DFT results

HfZrPdS₆ (P1), biaxially strained by -2% in the (010) plane
functional: rev-vdW-DF2
volume: 20.2 A^3/atom

chromium germanium carbide MAX phase (P6₃/mmc)
functional: HSEsol
volume: 12.0 A^3/atom

CuAu-ordered GaAlAs2 (P-4m2)
functional: r2SCAN meta-GGA
largest component of the Pockels tensor: 1.91 pm/V
largest product of the cubed refractive index and the Pockels coefficient: 58.0 pm/V
highest n³r normalized by the relative permittivity in the field direction: 4.94 pm/V

Hf₃Sn (Pm3̄n)
functional: HSEsol
calculated electronic band gap: 0.00 eV

orthorhombic BaGeO₃(001) covered by TaN(112̄0) [P6̄2m]
functional: r²SCAN+rVV10
shortest film–substrate distance: 2.29 Å

EuCu(CO₃)₂ (C2/c)
functional: r²SCAN+U
ρλ product along the least favorable axis: 264 ×10⁻¹⁶ Ω m²
spin polarization of the current: 100 %

Te2Se (Pnnm)
functional: r²SCAN+rVV10
heat of formation: 0.09 eV atom⁻¹

TiPd₆Al₅ (Immm)
functional: r2SCAN meta-GGA
unscreened Drude plasma energy: 4.07 eV
smallest eigenvalue of the unscreened plasma frequency tensor: 3.10 eV
energy of the lowest plasmon mode: 16.96 eV
−Re(ε)/Im(ε) at a wavelength of 633 nm: 0.57
total solar absorptance of an opaque surface: 37 %
visible light transmittance of a 10 nm film: 31 %

NaCrSeS (R3m), at 600 K
functional: r2SCAN meta-GGA
a-axis lattice thermal conductivity: 4.0 W/mK
lattice thermal conductivity along [010]: 4.0 W/mK
κ_lat (c axis): 1.2 W/mK

Y₅Sc₂S₈ (Immm)
functional: r2SCAN meta-GGA
volume: 21.5 A^3/atom

BaSrV₄N₈ (P3̄1m)
functional: r2SCAN meta-GGA
energy above the ground-state hull: 0.0 meV per atom
cohesive energy: 5.54 eV atom⁻¹
crystal density: 4.35 g/cm^3

Ba₂Zn₄InGa₃ (P4̄m2)
functional: r2SCAN meta-GGA
plasma frequency: 5.19 eV
r.m.s. Fermi speed: 7.59 ×10⁵ m/s
resistivity–mean free path product (ρλ): 14.4 ×10⁻¹⁶ Ω m²
plasma frequency along the direction where it is lowest: 4.46 eV
ħω_p (max): 5.52 eV
best-axis ρλ: 12.6 ×10⁻¹⁶ Ω m²

Sc₂VRu₅B₂ (P4/mbm)
functional: r2SCAN meta-GGA
unscreened Drude plasma energy: 3.82 eV
smallest eigenvalue of the unscreened plasma frequency tensor: 2.71 eV
energy of the lowest plasmon mode: 14.06 eV
total solar absorptance of an opaque surface: 43 %
visible light transmittance of a 10 nm film: 14 %
hyperbolic bandwidth: 0.00 eV

NiAs-type RhTe(101̄0) covered by cubic V₃Sb(110)
functional: r²SCAN+rVV10
work of separation W_sep: 4.13 J m-2
shortest film–substrate distance: 2.44 Å
contact potential difference: -0.93 eV

leiteite (zinc metaarsenite), Zn_As, Wyckoff site 4e at 0.01, 0.73, 0.09, growth conditions giving the lowest defect formation energy
functional: r²SCAN+rVV10 with HSE06 band edges
remark: further charges may be stable
defect formation energy at the valence band maximum (q = 0): 2.58 eV
defect formation energy at the valence band maximum (q = -1): 4.00 eV

BaCa3Ge8 (R32), -3% uniaxial strain along [0001]
functional: DFT (PBEsol)
frequency of the lowest Γ-point optical mode (negative values denote imaginary frequencies): -46.40 cm^-1

amorphous Ge25Si22Se53
functional: r²SCAN+rVV10
remark: a learned potential made the glass
harmonic c_V at 500 K: 0.364 J/(g K)
harmonic c_V at 600 K: 0.368 J/(g K)

pucherite (bismuth vanadate)
functional: the Bethe-Salpeter equation (on r²SCAN's bands)
E_b^BSE (lowest singlet exciton): 0.443 eV
ΔE_ST: 156.5 meV
lowest bright exciton oscillator strength for optimally polarised light: 2.33 per nm³
total oscillator strength of the first bright excitonic transition: 0.78 per nm³
energy spacing from the lowest singlet exciton (S_1) to the first nondark one: 0.000 meV
energy offset ΔE of the lowest optically bright exciton from the lowest singlet state: 0.000 meV

YSc₂Mg₃ (P4/mmm)
functional: r2SCAN meta-GGA
ρλ product along the least favorable axis: 16.9 ×10⁻¹⁶ Ω m²
spin polarization of the current: -1 %

Nb4O5 (P42/nmc)
functional: r2SCAN meta-GGA
remark: may be too low, without LO-TO splitting
frequency of the highest phonon mode: 702 cm^-1

CeAmZr₂O₇ (Imma)
functional: r²SCAN+U
5f-projected electron count per Am site in the occupied bands: 6.3
mean energy of the filled americium 5f states measured from the valence band edge: -1.30 eV
4d-projected electron count per Zr site in the occupied bands: 1.7
mean energy of the filled zirconium 4d states measured from the valence band edge: -5.42 eV
2p-projected electron count per O site in the occupied bands: 4.9
mean energy of the filled oxygen 2p states measured from the valence band edge: -4.42 eV

crystalline Nb₃Ru on a HfO₂ substrate
functional: r2SCAN meta-GGA
remark: a learned potential made the glass
Φ_m of the separated electrode: 4.391 eV
unrelaxed work of separation: 3.001 J m-2

Rh5Ga2As (Pbam)
functional: r2SCAN meta-GGA
4d-projected electron count per Rh site in the occupied bands: 8.3
centroid of the occupied Rh 4d PDOS (E_F = 0): -2.69 eV
4s-projected electron count per Ga site in the occupied bands: 1.1
centroid of the occupied Ga 4s PDOS (E_F = 0): -7.51 eV
4p-projected electron count per Ga site in the occupied bands: 2.0
centroid of the occupied Ga 4p PDOS (E_F = 0): -4.09 eV

Cd2ZnS2Se (P3m1), at 1.5 GPa
functional: PET-MAD-S 1.6 (machine-learned potential)
frequency of the lowest Γ-point optical mode (negative values denote imaginary frequencies): 31.42 cm^-1